CrTiTe4 in P2/m | r2SCAN+rVV10 | Ti NQCC (absolute value): 16.5 MHz | highest zero-field quadrupole resonance frequency of the Ti nuclei: 3.52 MHz
monoclinic CoCrCl6 in C2 | r2SCAN+U+rVV10 | Cr NQCC (absolute value): 1.92 MHz | highest zero-field quadrupole resonance frequency of the Cr nuclei: 0.964 MHz
Ag2MgSbS4 in I-4 | r2SCAN+rVV10 | Sb NQCC (absolute value): 16.8 MHz | highest zero-field quadrupole resonance frequency of the Sb nuclei: 5.03 MHz | EFG tensor eigenvalue Vzz for S: 11.5 ×10²¹ V/m² | ηQ(S): 0.13 | S NQCC (absolute value): 19.3 MHz | highest zero-field quadrupole resonance frequency of the S nuclei: 9.67 MHz
orthorhombic BaZrSe3 in Pnma | r2SCAN+rVV10 | Zr NQCC (absolute value): 16.2 MHz | highest zero-field quadrupole resonance frequency of the Zr nuclei: 4.67 MHz
tetragonal NiAu4Zn2 in I4/mmm | r2SCAN meta-GGA | Zn NQCC (absolute value): 12.8 MHz | highest zero-field quadrupole resonance frequency of the Zn nuclei: 3.72 MHz
monoclinic ordered ScZr0.5Ti0.5N2 in P2/m | r2SCAN meta-GGA | Ti NQCC (absolute value): 3.61 MHz | highest zero-field quadrupole resonance frequency of the Ti nuclei: 0.742 MHz
orthorhombic C6H8MnO4S2 in P21212 | r2SCAN+rVV10 | S NQCC (absolute value): 38.4 MHz | highest zero-field quadrupole resonance frequency of the S nuclei: 20.8 MHz
orthorhombic LaPd2Al3 in Cmcm | r2SCAN meta-GGA | Pd NQCC (absolute value): 85.8 MHz | highest zero-field quadrupole resonance frequency of the Pd nuclei: 25.7 MHz
tetragonal NiRu2B2 in P4/mbm | r2SCAN meta-GGA | Ru NQCC (absolute value): 27.7 MHz | highest zero-field quadrupole resonance frequency of the Ru nuclei: 7.34 MHz | EFG tensor eigenvalue Vzz for B: -0.36 ×10²¹ V/m² | ηQ(B): 0.52 | B NQCC (absolute value): 0.357 MHz | highest zero-field quadrupole resonance frequency of the B nuclei: 0.186 MHz
tetragonal SrPtGeSi2 in I4mm | r2SCAN meta-GGA | Ge NQCC (absolute value): 31.6 MHz | highest zero-field quadrupole resonance frequency of the Ge nuclei: 5.26 MHz | EFG tensor eigenvalue Vzz for Si: 4.90 ×10²¹ V/m²
orthorhombic Sc3OS in Cmcm | r2SCAN meta-GGA | S NQCC (absolute value): 3.07 MHz | highest zero-field quadrupole resonance frequency of the S nuclei: 1.54 MHz
Cs(Cl2)(NO3)2 in P-1 | r2SCAN meta-GGA | N NQCC (absolute value): 0.149 MHz | highest zero-field quadrupole resonance frequency of the N nuclei: 0.142 MHz | EFG tensor eigenvalue Vzz for Cl: 51.9 ×10²¹ V/m² | ηQ(Cl): 0.08 | Cl NQCC (absolute value): 103 MHz | highest zero-field quadrupole resonance frequency of the Cl nuclei: 51.4 MHz